Calculated properties

Formula & Space group & Case & Method & Result \\
\hline
Mg2TeSe & P4/nmm & 4 + 4 superlattice & PBEsol & ΔE_f -1.01 eV per atom \\
Ca2Bi2Se5 & No. 164 & - & r²SCAN+rVV10 & rms vibrational amplitude of calcium in the c direction at 298 K 0.103 Å; u_rms of Ca perpendicular to c at 298 K 0.095 Å; rms vibrational amplitude of bismuth in the c direction at 298 K 0.123 Å; u_rms of Bi perpendicular to c at 298 K 0.103 Å; rms vibrational amplitude of selenium in the c direction at 298 K 0.105 Å; u_rms of Se perpendicular to c at 298 K 0.096 Å \\